NaGaVO4 (I-4) / DFT (r2SCAN) / volume of the unit cell (14 atoms): 209.7 Å³
monoclinic InIrLa (C2/m) / DFT (r2SCAN) / unit cell volume (12 atoms): 291.6 Å³ / volume per atom: 24.30 Å³